* HoFe2B2 (I4/mmm): r²SCAN+rVV10 conventional cell volume (10 atoms) 114.5 Å³, volume per atom 11.45 Å³